zinc-blende aluminium arsenide (space group F-43m), under biaxial strain of +2% in the (111) plane, other dimensions fixed / r²SCAN+D4 / energy difference ΔE with respect to the unstrained lattice 10.52 meV per atom / mean in-plane normal stress in the tension-positive convention 3.561 GPa
Nb6Zn7 (space group R-3m) / r2SCAN / average second-order on-site IFC of Nb atoms 165 N/m / average second-order on-site IFC of Zn atoms 133 N/m